Calculated properties

Crystal; Symmetry; Theory; Result
ZrVCl6; P-31m; r2SCAN+D4; "interchain Eb 85 meV/Å; excess energy of a freestanding 1D chain over the lowest-energy crystal 132 meV/Å"
Sn3Se2S2; C2/m; optB86b-vdW; interchain Eb 348 meV/Å